First-principles data

r2SCAN+rVV10 run on monoclinic BaGeS2 (space group P21/c) finished: closest Ge–S contact distance = 2.31 Å, closest Ba–S contact distance = 3.13 Å
DFT (r2SCAN) run on ilmenite LiNbO3(10-14) surface, O-terminated, with 2 O beneath finished: outward relaxation of surface O atoms relative to the slab center = -0.06 Å
r2SCAN+rVV10 run on trigonal LiAgTeCl6 (space group P-31c) finished: m_e* in the ab plane = 1.8 m_0, m_e* along c = 0.67 m_0
r2SCAN+rVV10 run on orthorhombic BaSi2O5 (100)/tetragonal Ag2BaGeS4 (100) junction finished: interfacial work of separation = 0.25 J/m2, shortest interatomic distance across the interface = 3.16 Å, interface dipole = -0.01 eV
DFT-LDA run on tetragonal W2SO5 (space group P4mm) (remark: doubtful: it includes the strain energy of another functional's geometry) finished: ΔH_mix relative to WO3 (P4/nmm) and WS3 (P4/nmm) = 60.19 meV atom⁻¹
DFT (r2SCAN) run on BeTe0.492Se0.508 (space group F-43m), disordered solid solution finished: alloy mixing energy E_mix = 35.4 meV atom⁻¹, symmetric Margules parameter W = 0.283 eV per shared site, crystal density = 4.70 g/cm³, departure of the cell volume from Vegard's law (positive if larger) = 0.2 %
r2SCAN+U+rVV10 shifted to the HSE06 gap run on monoclinic RbMgNiCl6 (space group C2) finished: long-wavelength index of refraction = 1.98, high-frequency dielectric constant ε_∞ = 3.94, real part of the complex refractive index at 589 nm = 1.24, optical birefringence (λ → ∞) = 0.501, birefringence at 589 nm = 0.657, direct absorption onset at α = 1 μm⁻¹ = 1.49 eV
DFT (r2SCAN) run on orthorhombic Sc2Pt5Al (space group Pbam) finished: ΔE_f = -1.20 eV atom⁻¹
SCAN+rVV10 run on rhombohedral Cd2BiSbO6 (space group R-3) finished: ΔE_f = -1.42 eV atom⁻¹
DFT (r2SCAN) run on monoclinic Ba2YCu5S6 (space group C2/m) finished: rms vibrational amplitude of Cu in the a direction at 298 K = 0.135 Å, r.m.s. amplitude of vibration of copper parallel to the b axis at 298 K = 0.120 Å, u_rms of Cu along c at 298 K = 0.117 Å, rms vibrational amplitude of S in the a direction at 298 K = 0.096 Å, r.m.s. amplitude of vibration of sulfur parallel to the b axis at 298 K = 0.089 Å, u_rms of S along c at 298 K = 0.094 Å
r2SCAN+DMFT at 600 K with a fixed double counting, paramagnetic run on cubic MnPd7 (space group Fm-3m), double counting: fixed, kelvin: 600 finished: gap in the paramagnetic DMFT spectral function = 0.0 eV, largest screened local moment along one axis from paramagnetic DMFT = 4.24 μ_B, highest DMFT-calculated instantaneous local moment along the quantization axis = 4.31 μ_B
DFT (r2SCAN) run on tetragonal CuMnGaS4 (space group P4122) finished: Cu 3d orbital occupancy per atom = 9.6, band center ε_3d − E_VBM of occupied Cu states = -2.18 eV, Mn 3d orbital occupancy per atom = 5.3, band center ε_3d − E_VBM of occupied Mn states = -3.74 eV, Ga 4s orbital occupancy per atom = 1.0, band center ε_4s − E_VBM of occupied Ga states = -7.75 eV